tetragonal Ir1 La4 (space group I4₁/amd, #141) by r2SCAN meta-GGA -> hull distance 0.0 meV atom⁻¹, atomization energy per atom 5.01 eV per atom, density of states at the Fermi energy 0.94 per eV per atom, bare electronic specific heat coefficient γ 11.15 mJ/(mol K²), mass per unit volume 7.04 g/cm3, E_form (SOC) -0.429 eV per atom
cubic Bi1 Ga1 Zr6 (space group Pm3̄, #200) by r2SCAN meta-GGA -> hull distance 114 meV atom⁻¹, atomization energy per atom 5.19 eV per atom, density of states at the Fermi energy 0.88 per eV per atom, bare electronic specific heat coefficient γ 16.64 mJ/(mol K²), mass per unit volume 7.80 g/cm3, E_form (SOC) -0.269 eV per atom
orthorhombic Al1 Au3 La2 (space group Pmm2, #25) by r2SCAN meta-GGA -> hull distance 8 meV atom⁻¹, atomization energy per atom 4.49 eV per atom, density of states at the Fermi energy 0.64 per eV per atom, bare electronic specific heat coefficient γ 9.06 mJ/(mol K²), mass per unit volume 10.26 g/cm3, E_form (SOC) -0.892 eV per atom
monoclinic NaCaAlF₆·H₂O (space group P2₁/c, #14) by r2SCAN meta-GGA -> vib. entropy (50 K) 11 J/(mol K), vib. entropy (100 K) 53 J/(mol K), vib. entropy (200 K) 146 J/(mol K), vib. entropy (298 K) 227 J/(mol K), vib. entropy (600 K) 396 J/(mol K), vib. entropy (1000 K) 533 J/(mol K)
orthorhombic La1 Sn2 (space group Cmmm, #65) by r2SCAN meta-GGA -> hull distance 15 meV atom⁻¹, atomization energy per atom 4.20 eV per atom, density of states at the Fermi energy 0.44 per eV per atom, bare electronic specific heat coefficient γ 3.15 mJ/(mol K²), mass per unit volume 7.01 g/cm3, E_form (SOC) -0.715 eV per atom
tetragonal Fe1 Hf1 Pd6 (space group P4/mmm, #123) by r2SCAN meta-GGA -> hull distance 5 meV atom⁻¹, atomization energy per atom 4.97 eV per atom, density of states at the Fermi energy 0.32 per eV per atom, bare electronic specific heat coefficient γ 6.00 mJ/(mol K²), mass per unit volume 11.98 g/cm3, E_form (SOC) -0.520 eV per atom
cubic F10 Rb1 Sm3 (space group Fm3̄m, #225) by r2SCAN meta-GGA -> vib. entropy (50 K) 36 J/(mol K), vib. entropy (100 K) 116 J/(mol K), vib. entropy (200 K) 270 J/(mol K), vib. entropy (298 K) 386 J/(mol K), vib. entropy (600 K) 615 J/(mol K), vib. entropy (1000 K) 790 J/(mol K)
tetragonal Al1 Fe2 Mn1 (space group P4mm, #99) by r2SCAN meta-GGA -> hull distance 51 meV atom⁻¹, atomization energy per atom 4.17 eV per atom, density of states at the Fermi energy 0.67 per eV per atom, bare electronic specific heat coefficient γ 6.32 mJ/(mol K²), mass per unit volume 6.30 g/cm3
orthorhombic Ga1 La1 Ru1 (space group Pnma, #62) by r2SCAN meta-GGA -> hull distance 44 meV atom⁻¹, atomization energy per atom 4.91 eV per atom, density of states at the Fermi energy 0.65 per eV per atom, bare electronic specific heat coefficient γ 4.56 mJ/(mol K²), mass per unit volume 8.32 g/cm3
orthorhombic As1 Au1 Se1 (space group Pca2₁, #29) by r²SCAN+rVV10 -> vib. entropy (50 K) 19.2 J/(mol K), vib. entropy (100 K) 46.5 J/(mol K), vib. entropy (200 K) 88.2 J/(mol K), vib. entropy (298 K) 116.1 J/(mol K), vib. entropy (600 K) 166.8 J/(mol K), vib. entropy (1000 K) 204.9 J/(mol K)
Zn2InGa9 (space group I41/amd) by r2SCAN meta-GGA -> hull distance 109 meV atom⁻¹, atomization energy per atom 2.47 eV per atom, density of states at the Fermi energy 0.32 per eV per atom, bare electronic specific heat coefficient γ 9.0 mJ/(mol K²), mass per unit volume 6.46 g/cm3
tetragonal Al4 Cu2 Pd1 (space group I4/mmm, #139) by r2SCAN meta-GGA -> hull distance 84 meV atom⁻¹, atomization energy per atom 4.10 eV per atom, density of states at the Fermi energy 0.20 per eV per atom, bare electronic specific heat coefficient γ 3.36 mJ/(mol K²), mass per unit volume 5.50 g/cm3
La5Co2Ni (space group I4/mcm) by r2SCAN meta-GGA -> hull distance 117 meV atom⁻¹, atomization energy per atom 4.22 eV per atom, density of states at the Fermi energy 0.78 per eV per atom, bare electronic specific heat coefficient γ 14.72 mJ/(mol K²), mass per unit volume 7.01 g/cm3
monoclinic K2 Pa2 Pu1 Se6 (space group C2/m, #12) by r²SCAN+rVV10 -> hull distance 41 meV atom⁻¹, atomization energy per atom 4.91 eV per atom, density of states at the Fermi energy 0.36 per eV per atom, bare electronic specific heat coefficient γ 9.5 mJ/(mol K²), mass per unit volume 5.85 g/cm3, E_form (SOC) -1.663 eV per atom
orthorhombic Mn1 Pa2 S5 (space group Pbam, #55) by r2SCAN meta-GGA -> hull distance 55 meV atom⁻¹, atomization energy per atom 5.52 eV per atom, density of states at the Fermi energy 0.09 per eV per atom, bare electronic specific heat coefficient γ 1.68 mJ/(mol K²), mass per unit volume 6.92 g/cm3, E_form (SOC) -1.676 eV per atom
TaAu2Pd (space group Pmmn), on the lattice of TaPt2Pd by PBEsol+DMFT -> electronic specific heat coefficient 5.896 mJ/(mol K²)